| compound | symmetry | case | theory | remark | theoretical energy band gap [eV] | experiment |
|---|---|---|---|---|---|---|
| rhombohedral NaZn<sub>4</sub>AsP<sub>2</sub> | R-3m, #166 | - | HSE06 hybrid DFT | - | 1.08 | - |
| Ba$_6$N$_3$HBr$_2$ | P$\bar{3}$m1 | - | HSE06 hybrid DFT | - | 1.94 | - |
| BaRu2O5 | P63mc | - | r2SCAN meta-GGA | - | 0.17 | - |
| In$_3$SbSe$_2$ | I4/mmm | +1.6% uniaxial strain along [110] | r2SCAN meta-GGA | - | 0.00 | - |
| Mn$_3$Si$_4$ | I4/mmm | spins alternating (110) planes | DFT (PBEsol) | - | 0.00 | - |
| PbSi$_7$ | P3m1 | - | HSE06 hybrid DFT | - | 0.00 | - |
| Na2VCl4 | Cmmm | - | HSE06 hybrid DFT | - | 4.46 | - |
| GaRuSr$_2$ | R3m | - | r2SCAN meta-GGA | - | 0.00 | - |
| (010) K$_2$RbCl$_3$ surface | Immm | 9.5 Å film | DFT (PBEsol) | - | 4.93 | - |
| SrP$_5$ | Pnma | - | HSE06 hybrid DFT | - | 0.00 | - |
| GaAs | Cmcm | on the lattice of InAs | WC | - | 0.00 | unstrained GaAs (zincblende, F-43m): band gap = 1.43 eV |
| ZrBa$_4$O$_6$ | R$\bar{3}$c | - | G0W0 with spin-orbit coupling | - | 4.99 | - |
| CrO(PO4) | Cc | - | HSE06 hybrid DFT | - | 3.45 | - |
| TiCaSi$_2$O$_7$ | C2 | - | HSE06 hybrid DFT | - | 4.87 | - |
| orthorhombic BaCuEr<sub>2</sub>O<sub>5</sub> | Immm, #71 | - | HSE06 hybrid DFT | doubtful | 2.20 | - |
| Cr$_2$W$_8$Nb$_3$TiTa$_2$ | Pm | - | HISS+SOC | - | 0.00 | - |